First-principles data

Task: estimate the r2SCAN+rVV10 result for Cs2La4Cu4S9 (space group C2/m).
Answer: volume of the conventional unit cell (Z = 2) 948.1 Å³

Q: What does DFT (r2SCAN) give for Fe2InCrS6 (space group P-1)?
A: The volume of the conventional unit cell (20 atoms) is 399.6 Å³.